Calculated properties

Formula; Symmetry; Method; Reflectance at a wavelength of 450 nm [%]; Reflectance at a wavelength of 550 nm [%]; Reflectance at a wavelength of 633 nm [%]; Reflectance at a wavelength of 650 nm [%]
Sr2Au2Ga; C2/m; r2SCAN; 45; 57; 59; 59
Ni4PtZn5; P4/mmm; r2SCAN; 44; 56; 62; 63
Fe3Ni2; P4/mmm; r2SCAN; 58; 62; 61; 60
SrPF; Cmcm; r2SCAN; 9; 36; 37; 37
Ti4ZnAlN2; P-6m2; r2SCAN; 51; 48; 49; 48
Pt3Cu3Al2; Pmmm; r2SCAN; 55; 58; 63; 64
La2Ir5B4; Fmmm; r2SCAN; 46; 50; 53; 53
HfTiN; Pmn21; r2SCAN; 49; 47; 47; 47
NaCl-type LaTe; -; r²SCAN+rVV10; 12; 21; 28; 27
Sc4CoAu3; P4/mmm; r2SCAN; 34; 36; 43; 44
VAl12; Im-3; r2SCAN; 74; 73; 74; 74
La5PdGe2; Pbam; r2SCAN; 48; 50; 52; 52